Simulation summary

Q: What does PBEsol, at 300 K with vibrations give for CuGe2P2 (I41/amd)?
A: The volume at 300 K with vibrations by PBEsol is 19.31 Å³ per atom.

Task: estimate the r2SCAN result for CsRbAu (Cmcm).
Answer: least plasma energy over polarisations 0.75 eV, share of sunlight that a flat surface absorbs 68 %, transmittance of daylight through a film 200 nm thick 23 % and ratio of the second-greatest to the greatest of the three principal plasma energies 0.99

Task: estimate the LDA result for NaMoO2(PO4) (Fddd) (compare: structure).
Answer: calculated band gap in LDA 2.86 eV

Task: estimate the the Wannier-Mott model (on r²SCAN's masses and permittivity) result for SrSnS2 (R-3m).
Answer: radius of the exciton by the Wannier-Mott model 23.2 Å and binding energy of the exciton by the Wannier-Mott model 0.043 eV